Computed values

formula & symmetry & theory & remark & result & expt. \\
\hline
Yb2Sr3As3 & No. 193 & r2SCAN+rVV10 & the magnetic order is undecided & max. atomic moment 0.06 μB; μ_0M_s 0.05 T & - \\
RuV2O5 & P2/c & HSE06 & the magnetic order is undecided & max. atomic moment 1.48 μB; μ_0M_s 0.42 T; energy advantage of parallel spin alignment over the best alternative arrangement 0.0 meV per magnetic atom & - \\
GeRuO4 & No. 65 & r2SCAN & - & max. atomic moment 1.07 μB; μ_0M_s 0.00 T & - \\
Co4Rh5Pt & C2221 & r2SCAN & - & max. atomic moment 2.19 μB; μ_0M_s 1.14 T; magnitude of the spin polarization at the Fermi level 23 %; energy advantage of parallel spin alignment over the best alternative arrangement 157 meV per magnetic atom & - \\
Er3Dy & No. 194 & r2SCAN & 4f moments left out & max. atomic moment 0.36 μB; μ_0M_s 0.22 T; magnitude of the spin polarization at the Fermi level 1 %; energy advantage of parallel spin alignment over the best alternative arrangement 5 meV per magnetic atom & - \\
Sn3Cu3S8 & No. 166 & r2SCAN & - & max. atomic moment 0.37 μB; μ_0M_s 0.04 T; magnitude of the spin polarization at the Fermi level 100 %; energy advantage of parallel spin alignment over the best alternative arrangement 14 meV per magnetic atom & - \\
V2TiCrCa4O12 & No. 2 & r2SCAN+U & - & max. atomic moment 2.31 μB; μ_0M_s 0.00 T; energy advantage of parallel spin alignment over the best alternative arrangement -11 meV per magnetic atom & - \\
SrCa4Si2 & P21/m & r2SCAN & the magnetic order is undecided & max. atomic moment 0.08 μB; μ_0M_s 0.02 T; magnitude of the spin polarization at the Fermi level 55 % & - \\
Ca3O2 & No. 129 & r2SCAN & - & max. atomic moment 0.07 μB; μ_0M_s 0.00 T; magnitude of the spin polarization at the Fermi level 0.00 % & - \\
FeVP & No. 62 & r2SCAN & - & max. atomic moment 0.66 μB; μ_0M_s 0.00 T; magnitude of the spin polarization at the Fermi level 0.00 %; energy advantage of parallel spin alignment over the best alternative arrangement -7 meV per magnetic atom & - \\
V4PbO9 & No. 85 & r2SCAN+U & - & max. atomic moment 0.70 μB; μ_0M_s 0.00 T; energy advantage of parallel spin alignment over the best alternative arrangement -2 meV per magnetic atom & - \\
Au6Pd4Nb5 & No. 86 & r2SCAN & - & max. atomic moment 0.54 μB; μ_0M_s 0.00 T; magnitude of the spin polarization at the Fermi level 0.00 %; energy advantage of parallel spin alignment over the best alternative arrangement -14 meV per magnetic atom & - \\
Ni3Fe5 & No. 65 & r2SCAN & - & max. atomic moment 3.01 μB; μ_0M_s 2.10 T; magnitude of the spin polarization at the Fermi level 58 %; energy advantage of parallel spin alignment over the best alternative arrangement 139 meV per magnetic atom & Fe0.625Ni0.375 (alloy): saturation moment per atom = 1.914 μB (2 K, mean moment, mainly fcc) \\
NiGaO3 & P-1 & r2SCAN+U & - & max. atomic moment 1.03 μB; μ_0M_s 0.00 T; energy advantage of parallel spin alignment over the best alternative arrangement -3 meV per magnetic atom & - \\
Fe2O3 (ferric oxide) & No. 91 & r2SCAN+U & - & max. atomic moment 3.95 μB; μ_0M_s 0.53 T; energy advantage of parallel spin alignment over the best alternative arrangement -271 meV per magnetic atom & Fe2O3 (α, corundum, R-3c): ordered moment = 5 μB (for Fe); Fe2O3 (γ (maghemite)): saturation magnetisation = 0.524 T \\
VTi4N4 & No. 87 & r2SCAN & - & max. atomic moment 1.22 μB; μ_0M_s 0.17 T; magnitude of the spin polarization at the Fermi level 36 %; energy advantage of parallel spin alignment over the best alternative arrangement 31 meV per magnetic atom & - \\